Calculated properties

compound, symmetry, functional, PBEsol specific heat at constant pressure at 300 K [J/(mol K)]
LaGe, Pnma, "PBEsol, quasi-harmonic to first order, at constant pressure, with the electrons' part, if any", 50.4